Computed values

Within r²SCAN, Mo6ReMn in I4/mmm is found to have a cell volume of 244.2 Å³, a number of formula units Z of 2 and a volume per atom of 15.26 Å³.
Zn2SeTe in Pmmm was studied in PET-OMat-S (machine-learned potential), where its volume of the conventional unit cell equals 87.49 Å³, its number of atoms in the cell equals 4 and its volume per atom equals 21.87 Å³.
Within PBE, BaNi9P5 in P6_3/mmc, no. 194 is found to have a volume of the conventional unit cell (Z = 2) of 399.3 Å³.
Within r²SCAN, Cu2ZrS4 in P-3m1, no. 164 is found to have a cell volume of 131.0 Å³ and a number of atoms in the cell of 7.
AuInSe2 in Cc was studied in r²SCAN, where its unit cell volume equals 446.1 Å³, its number of atoms in the cell equals 16 and its volume per atom equals 27.88 Å³.
LaRhIrGa2 in I-4m2, no. 119 was studied in r²SCAN, where its unit cell volume equals 188.3 Å³ and its number of formula units Z equals 2.
Within r2SCAN+rVV10, Ac4As3 in Pm-3m, no. 221 is found to have a volume of the unit cell of 254.3 Å³, a number of formula units Z of 1 and a volume per atom of 36.33 Å³.
Within r²SCAN, Gd3O4 in C2/m, no. 12 is found to have a cell volume V (140 atoms) of 2177 Å³.
Within r²SCAN, CuAu in Cmmm, no. 65 is found to have a cell volume of 116.0 Å³ and a number of atoms in the cell of 8.
Li2Cu2HfS4 in P-42m, no. 111 was studied in PBE, where its unit cell volume (9 atoms) equals 186.0 Å³.
Within r²SCAN, Mg4VPAs6 in Cm, no. 8 is found to have a conventional cell volume (Z = 2) of 593.1 Å³ and a volume per atom of 24.71 Å³.
LiAlNb2O6 in Pmm2, no. 25 was studied in r²SCAN, where its cell volume V equals 115.3 Å³ and its number of formula units Z equals 1.
Au4Al3 in Fmmm, no. 69 was studied in EAM (force field) (remark: doubtful: it relaxed to a cell whose proportions differ from the given one's by over 8%), where its volume of the unit cell (Z = 4) equals 489.1 Å³.
MgHfO2 in R3m, no. 160 was studied in r²SCAN, where its volume of the conventional unit cell (hexagonal axes, 12 atoms) equals 127.9 Å³ and its volume per atom equals 10.66 Å³.
VSi in Amm2 was studied in PBE, where its unit cell volume equals 52.83 Å³, its number of formula units Z equals 2 and its volume per atom equals 13.21 Å³.
Sc4Zr8N15 in C2/m, no. 12 was studied in r²SCAN, where its unit cell volume (Z = 2) equals 706.3 Å³.
Within PBEsol, Sc8Mn3SnN2 in Amm2, no. 38 is found to have a unit cell volume of 522.7 Å³ and a number of atoms in the cell of 28.
ordered CuSn0.5Ge0.5Te2 in I-42m, no. 121 was studied in MACE-MPA-0 (machine-learned potential), where its cell volume (16 atoms) equals 509.6 Å³.
Within TM, Zr3PtRh2Zn3 in P-62m, no. 189 is found to have a cell volume (9 atoms) of 150.7 Å³.
Within LDA, MgSbSe2I in C2/m, no. 12 is found to have a volume of the conventional unit cell (Z = 4) of 520.0 Å³.
Within PBEsol, Cd3Hg2ZnS6 in P3m1, no. 156 is found to have a unit cell volume (12 atoms) of 288.3 Å³.
Within PBEsol, Zr10MnW in P-1, no. 2 is found to have a unit cell volume (Z = 1) of 245.7 Å³ and a volume per atom of 20.48 Å³.
Within r2SCAN+rVV10, K2AuVSe4 in Fddd, no. 70 is found to have a unit cell volume of 1769 Å³ and a number of atoms in the cell of 64.
NbSb in P213 was studied in r²SCAN, where its conventional cell volume (8 atoms) equals 160.8 Å³ and its volume per atom equals 20.10 Å³.
CaLaTa2O6 in Fm-3m, no. 225 was studied in revPBE, where its cell volume (40 atoms) equals 539.4 Å³ and its volume per atom equals 13.48 Å³.
Within r²SCAN, In2W3O12 in Pbcn, no. 60 is found to have a volume of the conventional unit cell (Z = 4) of 1276 Å³.
CdB2PbO6 in R-3, no. 148 was studied in PBEsol, where its unit cell volume (hexagonal axes) equals 340.1 Å³ and its number of atoms in the cell equals 30.
Ge5O8F4 in P2/m, no. 10 was studied in r2SCAN+rVV10, where its volume of the unit cell (17 atoms) equals 168.5 Å³.
Within r²SCAN, LaIrPdSn2 in P4/nmm, no. 129 is found to have a unit-cell volume of 221.9 Å³ and a number of atoms in the cell of 10.
Within SevenNet-0 (machine-learned potential), zinc-blende GaSb is found to have a volume of the conventional unit cell of 240.4 Å³ and a number of atoms in the cell of 8.
beta-Ge3N4 in P63/m was studied in PET-OMAD-S (machine-learned potential), where its unit cell volume equals 173.1 Å³, its number of atoms in the cell equals 14 and its volume per atom equals 12.37 Å³.
LaYTa2S8 in Cm was studied in PBE, where its conventional cell volume (Z = 2) equals 573.8 Å³ and its volume per atom equals 23.91 Å³.